## BaAgP₃O₉ (P2₁2₁2₁, No. 19)
r2SCAN results
remark: signs depend on the cell's orientation
ionic contribution to the Pockels coefficient r41: -0.05 pm/V
ionic contribution to the Pockels coefficient r52: -0.02 pm/V
ionic contribution to the Pockels coefficient r63: 0.04 pm/V

## InAlS3 (Cmc21)
r2SCAN and r2SCAN+rVV10 results
remark: signs depend on the cell's orientation
ionic contribution to the Pockels coefficient r23: -1.99 pm/V
ionic contribution to the Pockels coefficient r13: -0.50 pm/V
ionic contribution to the Pockels coefficient r42: 0.00 pm/V
ionic contribution to the Pockels coefficient r33: -0.30 pm/V
ionic contribution to the Pockels coefficient r51: 0.74 pm/V